First-principles data

| compound | symmetry | theory | unit cell volume (hexagonal axes) [Å³] | number of atoms in the cell |
|---|---|---|---|---|
| Ni2CuIn4 | #166 | DFT (r2SCAN) | 393.9 | 21 |